{"formula": "V6GaAl", "sg": "Pm-3", "xc": "DFT (PBE)", "magnetic moment [μB/formula unit]": 1.57}
{"formula": "Zr8C7", "sg": "Fm-3m, No. 225", "xc": "r2SCAN meta-GGA", "magnetic moment [μB/formula unit]": 0.00}
{"formula": "Lu12Y11MoO26(O2)11", "sg": "Cm", "xc": "HSEsol", "remark": "the magnetic order is undecided", "magnetic moment [μB/formula unit]": 1.00}
{"formula": "Pt3CdGa2", "sg": "P4/mmm", "xc": "r2SCAN meta-GGA", "magnetic moment [μB/formula unit]": 0.00}
{"formula": "Pt7Co", "sg": "Fm-3m, No. 225", "xc": "HISS", "remark": "doubtful", "magnetic moment [μB/formula unit]": 5.39}
{"formula": "NiBi2F8", "sg": "C2/m", "xc": "HSE06 hybrid DFT", "remark": "not the ground state", "magnetic moment [μB/formula unit]": 2.00}
{"formula": "MoCo2Be20", "sg": "Fd-3m, No. 227", "xc": "r2SCAN meta-GGA", "magnetic moment [μB/formula unit]": 0.00}
{"formula": "Ca4MnO5", "sg": "I4/mmm, No. 139", "xc": "r²SCAN+U", "magnetic moment [μB/formula unit]": 0.00}